First-principles data

## CaCd11Zn11BeO24 (P1)
B3LYP results
cell volume: 678.2 Å³
number of formula units Z: 1
volume per atom: 14.13 Å³

## LiCuBi2Se4 (P2/m)
r2SCAN results
cell volume: 185.4 Å³
number of atoms in the cell: 8
volume per atom: 23.18 Å³

## Kr (Fm-3m)
BEEF-vdW results
cell volume: 206.5 Å³
number of atoms in the cell: 4

## Mg2Zn2SeTe3 (Fmm2)
PBEsol results
cell volume: 921.4 Å³
number of atoms in the cell: 32